DFT results

Formula; Symmetry; Method; Result
hcp Au; P63/mmc; BLYP; cell volume V (2 atoms) 39.15 Å³
TeMoO6; Pm; rVV10; "cell volume V 99.96 Å³; number of formula units Z 1; volume per atom 12.49 Å³"
ordered PtSe0.25S1.25Te0.5; P1; r²SCAN+D3(BJ); "cell volume V 241.3 Å³; number of atoms in the cell 12; volume per atom 20.11 Å³"
Sc2BN3; C2/m; DFT (PBEsol); "cell volume V 250.7 Å³; number of formula units Z 4"
Ga4N3P; P3m1; PET-OMat-S (machine-learned potential); cell volume V (Z = 1) 109.7 Å³
Zr2N; Pnnm; vdW-DF; cell volume V (6 atoms) 100.4 Å³
Li7Pd4Ga5; P-43m; r2SCAN meta-GGA; "cell volume V 223.4 Å³; number of atoms in the cell 16"
V3WO8; Immm; r2SCAN meta-GGA; "cell volume V 249.1 Å³; number of formula units Z 2"
C4N5Te3; P-1; rVV10; cell volume V (Z = 2) 395.2 Å³
WPtS3Se; Cm; r²SCAN+rVV10; "cell volume V (Z = 2) 238.3 Å³; volume per atom 19.86 Å³"
Zn2Sn2AsP2Sb; P1; r2SCAN meta-GGA; "cell volume V 202.3 Å³; number of formula units Z 1"
K3AgCl4; Cmmm; r²SCAN+D4; "cell volume V 444.6 Å³; number of formula units Z 2"
RbSnP; P3m1; PET-OMat-S (machine-learned potential); "cell volume V 97.77 Å³; number of formula units Z 1"
FeCo2Pt5; Cmmm; EAM (force field); cell volume V (16 atoms) 214.1 Å³
SrTaN2; R-3m; HISS; cell volume V (hexagonal axes, 12 atoms) 155.3 Å³
Ra2LaCu2CoO7; Pmmm; r²SCAN+U; "cell volume V 188.8 Å³; number of atoms in the cell 13"
HfTi2NiIr2Al3; Amm2; r2SCAN meta-GGA; cell volume V (18 atoms) 275.4 Å³
orthorhombic Bi2S3; -; DFT (PBE); cell volume V (20 atoms) 532.8 Å³
Ga2Al4N5As; Cm; DFT (PBEsol); "cell volume V 296.3 Å³; number of formula units Z 2"
In4BPSb4; R3m; HSE06 hybrid DFT; "cell volume V (hexagonal axes) 889.4 Å³; number of formula units Z 3; volume per atom 29.65 Å³"
CsLiSnBr2Cl4; C2; HSE06 hybrid DFT; "cell volume V 621.5 Å³; number of formula units Z 2"
MgSc5Ni3Ag3; Imm2; PET-OMat-S (machine-learned potential); "cell volume V 428.9 Å³; number of formula units Z 2; volume per atom 17.87 Å³"
Cu7HfGeMo3O20; P1; HSE06 hybrid DFT; "cell volume V 455.4 Å³; number of atoms in the cell 32"
Fr2AgAlCl6; Fm-3m; r²SCAN+rVV10; "cell volume V 1068 Å³; number of formula units Z 4"